With rVV10, we obtain for BeHF (I212121) a volume of the unit cell (Z = 4) of 123.9 Å³ and a volume per atom of 10.32 Å³. Calculations on Ag2TaPO6 (C2/m) with PET-MAD-S 1.6 (machine-learned potential) yield a volume of the unit cell of 534.0 Å³, a number of formula units Z of 4 and a volume per atom of 13.35 Å³.